DFT results

Crystal, Space group, Method, Result, experiment
CdMnO3, R-3, r2SCAN+U, T_Curie 28 K; magnetic transition temperature (MFA) 39 K; Curie–Weiss temperature 39 K; magnon energy bandwidth 11 meV; spin wave stiffness D 17 meV Å²; micromagnetic exchange constant 0.36 pJ/m, -
KLiOsBr6, P-31c, r2SCAN+rVV10, T_Curie 11 K; magnetic transition temperature (MFA) 14 K; Curie–Weiss temperature 14 K; magnon energy bandwidth 5.2 meV; spin wave stiffness D 29 meV Å²; micromagnetic exchange constant 0.08 pJ/m, -
tetragonal perovskite O₃RuSr, "I4/mcm, no. 140", DFT (r2SCAN), T_Curie 515 K; magnetic transition temperature (MFA) 757 K; Curie–Weiss temperature 757 K; magnon energy bandwidth 457 meV, "O3RuSr (Pnma): Curie-Weiss temperature 164 K (polycrystal, Curie-Weiss fit); O3RuSr (orthorhombic perovskite, GdFeO3 type, Pnma): Curie temperature 165 K (bulk)"